{"formula": "Pb2SSe", "sg": "No. 129", "xc": "DFT-PBEsol", "unit cell volume [Å³]": 216.8, "number of atoms in the cell": 8}
{"formula": "CaAu3Ga2", "sg": "Cmmm", "xc": "DFT-PBEsol", "unit cell volume (Z = 2) [Å³]": 228.1}
{"formula": "Y3SbTe2Cl2", "sg": "Cmmm", "xc": "r2SCAN+rVV10", "unit cell volume (16 atoms) [Å³]": 498.2, "volume per atom [Å³]": 31.14}
{"formula": "Zn3Rh4La2", "sg": "No. 64", "xc": "DFT (r2SCAN)", "unit cell volume (Z = 4) [Å³]": 644.4}